According to r2SCAN meta-GGA, Ga1 Pd2 Y6 in Immm has a closest Pd–Pd contact distance of 2.74 Å, a minimum yttrium–palladium bond distance d_min of 2.76 Å and a minimum yttrium–gallium bond distance d_min of 3.06 Å. According to r2SCAN+rVV10, Pt3 S1 Te4 Y8 in R-3m has a minimum yttrium–platinum bond distance d_min of 2.82 Å, a minimum yttrium–sulfur bond distance d_min of 2.87 Å and a minimum yttrium–tellurium bond distance d_min of 3.11 Å.